DFT results

With DFT-r2SCAN, we obtain for Ti3RuO8 (Immm) a Drude plasma frequency of 0.29 eV, an rms Fermi velocity ⟨v_F²⟩^(1/2) of 1.07 ×10⁵ m/s, a bulk resistivity × electron mean free path of 674 ×10⁻¹⁶ Ω m², a minimum plasma frequency of 0.26 eV, a maximum plasma frequency of 0.31 eV and a resistivity–mean free path product along the best axis of 571 ×10⁻¹⁶ Ω m².
With DFT-r2SCAN, we obtain for V2Co3Rh3 (Pmmm) a Drude plasma frequency of 3.97 eV, an rms Fermi velocity ⟨v_F²⟩^(1/2) of 3.44 ×10⁵ m/s, a bulk resistivity × electron mean free path of 11.8 ×10⁻¹⁶ Ω m², a minimum plasma frequency of 3.66 eV, a maximum plasma frequency of 4.24 eV and a resistivity–mean free path product along the best axis of 10.9 ×10⁻¹⁶ Ω m².
Calculations on Sc3MgC (Pmmm) with DFT-r2SCAN yield a Drude plasma frequency of 2.39 eV, an rms Fermi velocity ⟨v_F²⟩^(1/2) of 3.14 ×10⁵ m/s, a bulk resistivity × electron mean free path of 29.8 ×10⁻¹⁶ Ω m², a minimum plasma frequency of 1.05 eV, a maximum plasma frequency of 3.08 eV and a resistivity–mean free path product along the best axis of 18.1 ×10⁻¹⁶ Ω m².
With r2SCAN+U, we obtain for CsTl2NpBr8 (P2/m) a Drude plasma frequency of 0.29 eV, an rms Fermi velocity ⟨v_F²⟩^(1/2) of 1.14 ×10⁵ m/s, a bulk resistivity × electron mean free path of 729 ×10⁻¹⁶ Ω m², a minimum plasma frequency of 0.18 eV, a maximum plasma frequency of 0.43 eV and a resistivity–mean free path product along the best axis of 394 ×10⁻¹⁶ Ω m².
Calculations on Y3Zr3TaN8 (R-3m) with DFT-r2SCAN yield a Drude plasma frequency of 4.50 eV, an rms Fermi velocity ⟨v_F²⟩^(1/2) of 8.20 ×10⁵ m/s, a bulk resistivity × electron mean free path of 20.0 ×10⁻¹⁶ Ω m², a minimum plasma frequency of 4.47 eV, a maximum plasma frequency of 4.56 eV and a resistivity–mean free path product along the best axis of 19.1 ×10⁻¹⁶ Ω m².
Calculations on Ti2ZnSn (I4/mmm) with DFT-r2SCAN yield a Drude plasma frequency of 4.13 eV, an rms Fermi velocity ⟨v_F²⟩^(1/2) of 4.04 ×10⁵ m/s, a bulk resistivity × electron mean free path of 12.1 ×10⁻¹⁶ Ω m², a minimum plasma frequency of 3.81 eV, a maximum plasma frequency of 4.29 eV and a resistivity–mean free path product along the best axis of 11.3 ×10⁻¹⁶ Ω m².
With DFT-r2SCAN, we obtain for LaCoNiGe2 (I-4m2) a Drude plasma frequency of 4.44 eV, an rms Fermi velocity ⟨v_F²⟩^(1/2) of 5.46 ×10⁵ m/s, a bulk resistivity × electron mean free path of 14.5 ×10⁻¹⁶ Ω m², a minimum plasma frequency of 4.06 eV, a maximum plasma frequency of 5.12 eV and a resistivity–mean free path product along the best axis of 11.2 ×10⁻¹⁶ Ω m².
With DFT-r2SCAN, we obtain for Sr2Cu3GaAl4 (P-4m2) a Drude plasma frequency of 5.07 eV, an rms Fermi velocity ⟨v_F²⟩^(1/2) of 6.64 ×10⁵ m/s, a bulk resistivity × electron mean free path of 13.2 ×10⁻¹⁶ Ω m², a minimum plasma frequency of 3.58 eV, a maximum plasma frequency of 5.66 eV and a resistivity–mean free path product along the best axis of 10.5 ×10⁻¹⁶ Ω m².
With DFT-r2SCAN, we obtain for LaMgAg2Au4 (R-3m) a Drude plasma frequency of 5.09 eV, an rms Fermi velocity ⟨v_F²⟩^(1/2) of 6.87 ×10⁵ m/s, a bulk resistivity × electron mean free path of 15.0 ×10⁻¹⁶ Ω m², a minimum plasma frequency of 3.74 eV, a maximum plasma frequency of 5.64 eV and a resistivity–mean free path product along the best axis of 12.9 ×10⁻¹⁶ Ω m².
Calculations on ScCu8Au3 (P3m1) with DFT-r2SCAN yield a Drude plasma frequency of 4.27 eV, an rms Fermi velocity ⟨v_F²⟩^(1/2) of 5.36 ×10⁵ m/s, a bulk resistivity × electron mean free path of 16.2 ×10⁻¹⁶ Ω m², a minimum plasma frequency of 4.02 eV, a maximum plasma frequency of 4.73 eV and a resistivity–mean free path product along the best axis of 14.5 ×10⁻¹⁶ Ω m².
With DFT-r2SCAN, we obtain for TaNiRhPt (I-4m2) a Drude plasma frequency of 4.52 eV, an rms Fermi velocity ⟨v_F²⟩^(1/2) of 3.95 ×10⁵ m/s, a bulk resistivity × electron mean free path of 11.2 ×10⁻¹⁶ Ω m², a minimum plasma frequency of 4.29 eV, a maximum plasma frequency of 4.96 eV and a resistivity–mean free path product along the best axis of 9.08 ×10⁻¹⁶ Ω m².
With r2SCAN+rVV10, we obtain for Cu3PTe4 (Pmn21) a Drude plasma frequency of 0.91 eV, an rms Fermi velocity ⟨v_F²⟩^(1/2) of 2.65 ×10⁵ m/s, a bulk resistivity × electron mean free path of 167 ×10⁻¹⁶ Ω m², a minimum plasma frequency of 0.78 eV, a maximum plasma frequency of 1.07 eV and a resistivity–mean free path product along the best axis of 123 ×10⁻¹⁶ Ω m².
With DFT-r2SCAN, we obtain for Ca3Rh2As4 (C2/m) a Drude plasma frequency of 2.51 eV, an rms Fermi velocity ⟨v_F²⟩^(1/2) of 3.93 ×10⁵ m/s, a bulk resistivity × electron mean free path of 32.6 ×10⁻¹⁶ Ω m², a minimum plasma frequency of 0.91 eV, a maximum plasma frequency of 3.41 eV and a resistivity–mean free path product along the best axis of 17.1 ×10⁻¹⁶ Ω m².
Calculations on Ba5Sr2Au4 (C2/m) with DFT-r2SCAN yield a Drude plasma frequency of 1.99 eV, an rms Fermi velocity ⟨v_F²⟩^(1/2) of 2.91 ×10⁵ m/s, a bulk resistivity × electron mean free path of 39.4 ×10⁻¹⁶ Ω m², a minimum plasma frequency of 1.84 eV, a maximum plasma frequency of 2.07 eV and a resistivity–mean free path product along the best axis of 35.7 ×10⁻¹⁶ Ω m².
Calculations on LaAu2ZnGe (I-4m2) with DFT-r2SCAN yield a Drude plasma frequency of 4.73 eV, an rms Fermi velocity ⟨v_F²⟩^(1/2) of 6.58 ×10⁵ m/s, a bulk resistivity × electron mean free path of 15.3 ×10⁻¹⁶ Ω m², a minimum plasma frequency of 3.74 eV, a maximum plasma frequency of 5.15 eV and a resistivity–mean free path product along the best axis of 12.9 ×10⁻¹⁶ Ω m².
With DFT-r2SCAN, we obtain for YbCoGe2 (Cmcm) a Drude plasma frequency of 3.99 eV, an rms Fermi velocity ⟨v_F²⟩^(1/2) of 3.54 ×10⁵ m/s, a bulk resistivity × electron mean free path of 11.7 ×10⁻¹⁶ Ω m², a minimum plasma frequency of 3.07 eV, a maximum plasma frequency of 4.69 eV and a resistivity–mean free path product along the best axis of 8.46 ×10⁻¹⁶ Ω m².
With r2SCAN+U, we obtain for quadruple perovskite PrCu3Mn4O12 (Im-3) a Drude plasma frequency of 2.04 eV, an rms Fermi velocity ⟨v_F²⟩^(1/2) of 3.38 ×10⁵ m/s, a bulk resistivity × electron mean free path of 42.6 ×10⁻¹⁶ Ω m² and a charge-current spin polarization Pj of 100 %.
Calculations on InGa2Te4 (I-42m) with r2SCAN+rVV10 yield a Drude plasma frequency of 2.97 eV, an rms Fermi velocity ⟨v_F²⟩^(1/2) of 5.60 ×10⁵ m/s, a bulk resistivity × electron mean free path of 33.2 ×10⁻¹⁶ Ω m², a minimum plasma frequency of 1.63 eV, a maximum plasma frequency of 3.46 eV and a resistivity–mean free path product along the best axis of 25.5 ×10⁻¹⁶ Ω m².
With DFT-r2SCAN, we obtain for Sc3MnZn2 (P4/mmm) a Drude plasma frequency of 3.36 eV, an rms Fermi velocity ⟨v_F²⟩^(1/2) of 2.85 ×10⁵ m/s, a bulk resistivity × electron mean free path of 13.8 ×10⁻¹⁶ Ω m², a minimum plasma frequency of 1.81 eV, a maximum plasma frequency of 3.91 eV and a resistivity–mean free path product along the best axis of 10.6 ×10⁻¹⁶ Ω m².
Calculations on cobalt diarsenide (CoAs2) (Pnnm) with DFT-r2SCAN yield a Drude plasma frequency of 3.15 eV, an rms Fermi velocity ⟨v_F²⟩^(1/2) of 4.57 ×10⁵ m/s, a bulk resistivity × electron mean free path of 23.1 ×10⁻¹⁶ Ω m², a minimum plasma frequency of 2.22 eV, a maximum plasma frequency of 4.46 eV and a resistivity–mean free path product along the best axis of 11.4 ×10⁻¹⁶ Ω m².
Calculations on ordered BaMg2Ga1.5Al0.5 (P-4m2) with DFT-r2SCAN yield a Drude plasma frequency of 4.31 eV, an rms Fermi velocity ⟨v_F²⟩^(1/2) of 5.79 ×10⁵ m/s, a bulk resistivity × electron mean free path of 15.9 ×10⁻¹⁶ Ω m², a minimum plasma frequency of 3.71 eV, a maximum plasma frequency of 4.59 eV and a resistivity–mean free path product along the best axis of 14.1 ×10⁻¹⁶ Ω m².
Calculations on MgNi2Al2 (P4/mbm) with DFT-r2SCAN yield a Drude plasma frequency of 4.91 eV, an rms Fermi velocity ⟨v_F²⟩^(1/2) of 6.26 ×10⁵ m/s, a bulk resistivity × electron mean free path of 13.7 ×10⁻¹⁶ Ω m², a minimum plasma frequency of 4.87 eV, a maximum plasma frequency of 4.99 eV and a resistivity–mean free path product along the best axis of 11.6 ×10⁻¹⁶ Ω m².
Calculations on Au3Sn4As (Cmmm) with DFT-r2SCAN yield a Drude plasma frequency of 6.46 eV, an rms Fermi velocity ⟨v_F²⟩^(1/2) of 9.48 ×10⁵ m/s, a bulk resistivity × electron mean free path of 11.9 ×10⁻¹⁶ Ω m², a minimum plasma frequency of 6.10 eV, a maximum plasma frequency of 6.65 eV and a resistivity–mean free path product along the best axis of 11.0 ×10⁻¹⁶ Ω m².
With DFT-r2SCAN, we obtain for Sr3Ni4Sn4 (Immm) a Drude plasma frequency of 3.45 eV, an rms Fermi velocity ⟨v_F²⟩^(1/2) of 4.07 ×10⁵ m/s, a bulk resistivity × electron mean free path of 17.9 ×10⁻¹⁶ Ω m², a minimum plasma frequency of 2.15 eV, a maximum plasma frequency of 4.25 eV and a resistivity–mean free path product along the best axis of 12.4 ×10⁻¹⁶ Ω m².
With DFT-r2SCAN, we obtain for Y4Ni2Ag5 (P2/m) a Drude plasma frequency of 3.52 eV, an rms Fermi velocity ⟨v_F²⟩^(1/2) of 3.80 ×10⁵ m/s, a bulk resistivity × electron mean free path of 16.7 ×10⁻¹⁶ Ω m², a minimum plasma frequency of 2.81 eV, a maximum plasma frequency of 4.06 eV and a resistivity–mean free path product along the best axis of 13.2 ×10⁻¹⁶ Ω m².
With DFT-r2SCAN, we obtain for SrGa3Sn (Imm2) a Drude plasma frequency of 5.53 eV, an rms Fermi velocity ⟨v_F²⟩^(1/2) of 10.9 ×10⁵ m/s, a bulk resistivity × electron mean free path of 19.4 ×10⁻¹⁶ Ω m², a minimum plasma frequency of 2.08 eV, a maximum plasma frequency of 7.63 eV and a resistivity–mean free path product along the best axis of 11.1 ×10⁻¹⁶ Ω m².
Calculations on Er6Cu16Al7 (Fm-3m) with DFT-r2SCAN yield a Drude plasma frequency of 2.30 eV, an rms Fermi velocity ⟨v_F²⟩^(1/2) of 2.75 ×10⁵ m/s and a bulk resistivity × electron mean free path of 28.2 ×10⁻¹⁶ Ω m².
With DFT-r2SCAN, we obtain for BaCaPd2As2 (P-3m1) a Drude plasma frequency of 4.68 eV, an rms Fermi velocity ⟨v_F²⟩^(1/2) of 5.55 ×10⁵ m/s, a bulk resistivity × electron mean free path of 15.3 ×10⁻¹⁶ Ω m², a minimum plasma frequency of 1.75 eV, a maximum plasma frequency of 5.59 eV and a resistivity–mean free path product along the best axis of 11.8 ×10⁻¹⁶ Ω m².
Calculations on AuSnSb2 (Cmmm) with r2SCAN+rVV10 yield a Drude plasma frequency of 8.10 eV, an rms Fermi velocity ⟨v_F²⟩^(1/2) of 12.0 ×10⁵ m/s, a bulk resistivity × electron mean free path of 9.53 ×10⁻¹⁶ Ω m², a minimum plasma frequency of 7.81 eV, a maximum plasma frequency of 8.56 eV and a resistivity–mean free path product along the best axis of 8.60 ×10⁻¹⁶ Ω m².
With DFT-r2SCAN, we obtain for Zr2Rh3Ir3 (Pmmm) a Drude plasma frequency of 5.91 eV, an rms Fermi velocity ⟨v_F²⟩^(1/2) of 5.49 ×10⁵ m/s, a bulk resistivity × electron mean free path of 8.29 ×10⁻¹⁶ Ω m², a minimum plasma frequency of 5.20 eV, a maximum plasma frequency of 6.39 eV and a resistivity–mean free path product along the best axis of 7.25 ×10⁻¹⁶ Ω m².
With DFT-r2SCAN, we obtain for YbRu2 (P63/mmc) a Drude plasma frequency of 3.35 eV, an rms Fermi velocity ⟨v_F²⟩^(1/2) of 2.04 ×10⁵ m/s, a bulk resistivity × electron mean free path of 11.9 ×10⁻¹⁶ Ω m², a minimum plasma frequency of 3.28 eV, a maximum plasma frequency of 3.49 eV and a resistivity–mean free path product along the best axis of 10.4 ×10⁻¹⁶ Ω m².
With DFT-r2SCAN, we obtain for Sc2CoAu (P4/mmm) a Drude plasma frequency of 4.65 eV, an rms Fermi velocity ⟨v_F²⟩^(1/2) of 5.67 ×10⁵ m/s, a bulk resistivity × electron mean free path of 14.1 ×10⁻¹⁶ Ω m², a minimum plasma frequency of 2.38 eV, a maximum plasma frequency of 5.44 eV and a resistivity–mean free path product along the best axis of 10.9 ×10⁻¹⁶ Ω m².